Calculated properties

## Sc6Rh7Al16 (Fm-3m)
r2SCAN meta-GGA results
density: 5.08 g/cm³
energy above competing phases: 4 meV/atom
cohesive energy: 5.02 eV/atom
states at Fermi level: 0.47 per eV per atom

## AgCuCdSiTe4 (I-4)
r2SCAN meta-GGA results
rms displacement along one axis (Cd, 0 K): 4.8 pm
rms displacement along one axis (Cd, 300 K): 14.6 pm
rms displacement along one axis (Te, 0 K): 4.1 pm
rms displacement along one axis (Te, 300 K): 11.9 pm

## Ni2FeNbO6 (R3)
r²SCAN+U results
mean on site force constant (Ni): 193 N/m
mean on site force constant (Fe): 238 N/m
mean on site force constant (Nb): 442 N/m
mean on site force constant (O): 207 N/m

## Tl3PdF6 (I4/m)
r2SCAN meta-GGA results
distance to the next valence band of its spin: 1.23 eV